Computed values

| crystal | symmetry | method | result |
|---|---|---|---|
| TiPtAl | P-62m | r2SCAN | interband ε2 (0.5 eV) 19; interband ε2 (0.75 eV) 33; interband ε2 (1 eV) 36; interband ε2 (1.25 eV) 31; interband ε2 (1.5 eV) 38; interband ε2 (2 eV) 26 |
| TiRhSi2 | Pnma | r2SCAN | unscreened plasma energy of free electrons 2.58 eV; least unscreened plasma energy over polarisations 1.56 eV; lowest plasmon 20.31 eV; sunlight absorbed by an opaque piece 48 %; daylight through a 10 nm film 15 %; width of hyperbolic range 0.00 eV |
| Ca3Pd4Si4 | I-43m | r2SCAN | unscreened plasma energy of free electrons 3.76 eV; lowest plasmon 13.99 eV; plasmonic quality −ε1/ε2 at 633 nm 0.17; sunlight absorbed by an opaque piece 45 %; daylight through a 10 nm film 31 %; mean interband ε2 from 800 to 2500 nm 23 |
| SnCrAuS3 | Cmcm | r2SCAN | elastic constant (C44) 23.0 GPa; elastic constant (C55) 31.5 GPa; elastic constant (C66) 37.6 GPa |